DFT results

| crystal | space group | theory | result |
|---|---|---|---|
| In₂SrCl₈ | #13 | r2SCAN+rVV10 | quadrupole coupling size (In) 105 MHz; highest NQR line (In) 16.9 MHz |
| GaNiCaSi | #160 | r2SCAN | quadrupole coupling size (Ni) 4.22 MHz; highest NQR line (Ni) 2.11 MHz; field gradient Vzz (Ga) 1.04 ×10²¹ V/m²; field gradient's asymmetry (Ga) 0.00; quadrupole coupling size (Ga) 4.29 MHz; highest NQR line (Ga) 2.15 MHz |
| GaZn₂Ca₂ | #15 | r2SCAN | quadrupole coupling size (Zn) 7.70 MHz; highest NQR line (Zn) 2.18 MHz; field gradient Vzz (Ga) -2.18 ×10²¹ V/m²; field gradient's asymmetry (Ga) 0.44; quadrupole coupling size (Ga) 8.99 MHz; highest NQR line (Ga) 4.64 MHz |
| SnCuLaSeS₂ | #63 | r2SCAN | quadrupole coupling size (Cu) 11.2 MHz; highest NQR line (Cu) 6.29 MHz; field gradient Vzz (Sn) 2.89 ×10²¹ V/m²; field gradient's asymmetry (Sn) 0.98; field gradient Vzz (Se) -14.4 ×10²¹ V/m²; field gradient's asymmetry (Se) 0.26 |
| InAu₄Sr₂Ge₃ | #115 | r2SCAN | quadrupole coupling size (In) 161 MHz; highest NQR line (In) 26.8 MHz |
| Sn₂Ti₂Sc₂N | #139 | r2SCAN | quadrupole coupling size (N) 0.800 MHz; highest NQR line (N) 0.622 MHz |
| NbMn4In | F-43m | r2SCAN | quadrupole coupling size (Mn) 32.8 MHz; highest NQR line (Mn) 9.24 MHz; field gradient Vzz (In) -1.34 ×10²¹ V/m²; field gradient's asymmetry (In) 0.00; quadrupole coupling size (In) 25.0 MHz; highest NQR line (In) 4.17 MHz |
| CdRaOSe | #186 | r2SCAN+rVV10 | quadrupole coupling size (O) 4.33 MHz; highest NQR line (O) 1.30 MHz; field gradient Vzz (Se) -11.9 ×10²¹ V/m²; field gradient's asymmetry (Se) 0.00 |